Simulation summary

HSE06 predicts that wurtzite ZnO (P63mc) has a theoretical least direct gap of 2.51 eV, a density of 5.66 g/cm³ and an energy above competing phases of -961 meV/atom. Experiment gives ZnO (P63mc) a band gap of 3.44 eV (0 K) and a density of 5.67 g/cm³ (zincite). HSE06 predicts that ZnGa2GeP4 (I-42m, #121) has a theoretical least direct gap of 2.17 eV, a theoretical band gap with spin-orbit coupling of 2.07 eV, a density of 4.11 g/cm³ and an energy above competing phases of 2 meV/atom. HSE06 predicts that Sr2CuF7 (C2/c) has a theoretical least direct gap of 2.93 eV and a theoretical band gap with spin-orbit coupling of 2.90 eV. HSE06 gives NaBa2Ni3O6 (C2/m) a theoretical least direct gap of 1.94 eV. r2SCAN+rVV10 gives C15H12BF4N3O (P-1, #2) a theoretical least direct gap of 2.12 eV. HSE06 predicts that Li2HfF6 (P-31m) has a theoretical least direct gap of 10.03 eV, a theoretical band gap with spin-orbit coupling of 9.84 eV and a theoretical least direct gap with spin-orbit coupling of 9.97 eV. HSE06 gives the potassium lithium protactinium oxide K2LiPaO4 (P2/m, #10) a theoretical least direct gap of 5.11 eV, a theoretical band gap with spin-orbit coupling of 4.86 eV and a theoretical least direct gap with spin-orbit coupling of 4.96 eV. r2SCAN gives cubic GeTe (Fm-3m) a theoretical least direct gap of 0.19 eV.